r2SCAN run on B2 FeTi finished: room-temperature resistivity = 6.8 uOhm cm [lab value: resistivity 16.7 μΩ cm (CsCl type, 298 K, residual resistivity ratio 8)]
HSE06 run on beta-Ga2O3 (space group C2/m), F on O's site next to F on O's site (remark: at or just beyond a band edge in HSE06) finished: charge-state transition level (2+/0) referenced to the VBM = 4.28 eV, charge-state transition level (2+/0) under the CBM = -0.10 eV
r2SCAN run on Au7Sn3Y3 (space group P63/m) finished: yttrium electric field gradient (Vzz) = -5.74 ×10²¹ V/m², asymmetry parameter η of the Y EFG tensor = 0.25
r2SCAN with HSE06 band edges run on rhombohedral Al4C3 (space group R-3m), point defect Al_C, under growth conditions most conducive to the defect, on the 3a site at (0, 0, 0) (remark: further charges may be stable) finished: formation energy E_f of the defect with charge +2 for a Fermi level at the top of the valence band = 3.11 eV, formation energy E_f of the defect with charge +1 for a Fermi level at the top of the valence band = 3.36 eV, formation energy E_f of the defect with charge 0 for a Fermi level at the top of the valence band = 4.14 eV, formation energy E_f of the defect with charge -1 for a Fermi level at the top of the valence band = 5.28 eV